Calculated properties

BaS in R3m
functional: AM05
unit cell volume (hexagonal axes, 12 atoms): 383.9 Å³

TaC in P63/mmc
functional: PBE
conventional cell volume: 52.69 Å³
number of formula units Z: 2

LiTaRuGe in F-43m
functional: rMS-RPBEl
cell volume (16 atoms): 224.2 Å³

KNa2PO4 in Pna21
functional: PBEsol
conventional cell volume: 449.0 Å³
number of formula units Z: 4